PBEsol+DMFT gives Nb<sub>3</sub>Co in Pm-3n an electronic heat capacity coefficient γ of 9.804 mJ/(mol K²).

r²SCAN predicts that Nb<sub>2</sub>Co<sub>2</sub>GaBi in I-42d has an isochoric heat capacity (50 K) of 30.6 J/(mol K), an isochoric heat capacity (100 K) of 84.0 J/(mol K), an isochoric heat capacity (200 K) of 126.6 J/(mol K), an isochoric heat capacity (298 K) of 138.6 J/(mol K), an isochoric heat capacity (600 K) of 147.0 J/(mol K) and an isochoric heat capacity (1000 K) of 148.8 J/(mol K).

r2SCAN+rVV10 gives CsLuCdTe3 in Cmcm an isochoric heat capacity (50 K) of 90.6 J/(mol K), an isochoric heat capacity (100 K) of 128.4 J/(mol K), an isochoric heat capacity (200 K) of 143.4 J/(mol K), an isochoric heat capacity (298 K) of 147.0 J/(mol K), an isochoric heat capacity (600 K) of 148.8 J/(mol K) and an isochoric heat capacity (1000 K) of 149.4 J/(mol K).

r²SCAN predicts that Sc11Mg9Zn4 in Cmmm has an energy above hull of 19 meV/atom, a cohesive energy of 2.88 eV/atom, a states at Fermi level of 0.81 per eV per atom, an unenhanced Sommerfeld coefficient of 45.8 mJ/(mol K²) and a density of 3.10 g/cm³.

r²SCAN predicts that SrLa<sub>12</sub>Co<sub>6</sub> in Im-3 has an energy above hull of 90 meV/atom, a cohesive energy of 4.04 eV/atom, a states at Fermi level of 0.78 per eV per atom, an unenhanced Sommerfeld coefficient of 35.0 mJ/(mol K²) and a density of 6.25 g/cm³.

r2SCAN+rVV10 predicts that Rb<sub>2</sub>Au<sub>2</sub>PuSe<sub>4</sub> in C2/m has an energy above hull of 50 meV/atom, a cohesive energy of 3.71 eV/atom, a states at Fermi level of 0.31 per eV per atom, an unenhanced Sommerfeld coefficient of 6.57 mJ/(mol K²), a density of 7.64 g/cm³ and a formation energy with spin-orbit coupling of -1.065 eV/atom.

In experiments on SrO (Fm-3m), the standard entropy is 54.9 J/(mol K) (298 K). PET-OMAD-S (machine-learned potential) predicts that strontium oxide (SrO) in P6<sub>3</sub>/mmc (started as P63/mmc) has an entropy at 298.15 K of 54.44 J/(mol K).

PBEsol+DMFT gives ScRhIn<sub>5</sub> in P4/mmm an electronic heat capacity coefficient γ of 5.383 mJ/(mol K²).

r²SCAN predicts that ordered CoSn<sub>0.5</sub>Ge<sub>0.5</sub> in P2<sub>1</sub>/c has an energy above hull of 98 meV/atom, a cohesive energy of 4.10 eV/atom, a states at Fermi level of 0.63 per eV per atom, an unenhanced Sommerfeld coefficient of 2.96 mJ/(mol K²), a density of 8.81 g/cm³ and a formation energy with spin-orbit coupling of 0.046 eV/atom.

r²SCAN predicts that Zr<sub>6</sub>RhIn in R-3 has an energy above hull of 67 meV/atom, a cohesive energy of 5.55 eV/atom, a states at Fermi level of 1.06 per eV per atom, an unenhanced Sommerfeld coefficient of 20.00 mJ/(mol K²) and a density of 7.40 g/cm³.

r²SCAN predicts that Ti<sub>7</sub>Mn<sub>2</sub> in C2/m has an energy above hull of 7 meV/atom, a cohesive energy of 4.41 eV/atom, a states at Fermi level of 0.88 per eV per atom, an unenhanced Sommerfeld coefficient of 18.63 mJ/(mol K²) and a density of 5.33 g/cm³.

PET-OMAD-S (machine-learned potential) predicts that Cs2HgSnTe4 in I-42m, No. 121 has a lowest optical phonon at the zone centre (negative if imaginary) of 30.58 cm⁻¹, a mean linear thermal expansion coefficient at 300 K of 38.90 10⁻⁶/K, a thermal expansion coefficient across the c axis at 300 K of 48.03 10⁻⁶/K, a thermal expansion coefficient along the c axis at 300 K of 20.64 10⁻⁶/K, a mean Grüneisen parameter at 300 K of 1.606 and a heat capacity at constant pressure at 300 K of 207.28 J/(mol K).

r²SCAN gives ordered Hf<sub>2</sub>In<sub>2.5</sub>Al<sub>0.5</sub> in P4/m an energy above hull of 30 meV/atom, a cohesive energy of 4.37 eV/atom, a states at Fermi level of 0.47 per eV per atom, an unenhanced Sommerfeld coefficient of 5.50 mJ/(mol K²), a density of 10.42 g/cm³ and a formation energy with spin-orbit coupling of -0.271 eV/atom.

PET-OMAD-S (machine-learned potential) gives SrZn<sub>2</sub>N<sub>2</sub> in P-3m1 an entropy at 298.15 K of 124.50 J/(mol K).

PBEsol+DMFT predicts that Hf<sub>2</sub>Ti<sub>2</sub>P in P-3m1 has an electronic heat capacity coefficient γ of 12.065 mJ/(mol K²).

r²SCAN predicts that Ni<sub>5</sub>Pt in Amm2 has an energy above hull of 81 meV/atom, a cohesive energy of 4.80 eV/atom, a states at Fermi level of 1.27 per eV per atom, an unenhanced Sommerfeld coefficient of 17.94 mJ/(mol K²), a density of 11.71 g/cm³ and a formation energy with spin-orbit coupling of 0.021 eV/atom.